Calculations on orthorhombic NaLaZr2O6 (Imm2, no. 44) with r2SCAN with spin–orbit coupling yield an energy separation of the spin-split valence bands of 0.00 meV, a conduction-electron spin splitting of 6 meV and a conduction-band spin-splitting coefficient α of 0.10 eV Å. Calculations on the (100) surface plane of orthorhombic SrSnS2 (Pmn2_1, no. 31) (slab thickness = 10.4 Å) with WC (remark: doubtful: it includes the strain energy of another functional's geometry) yield an E_surf of 0.7 J m-2.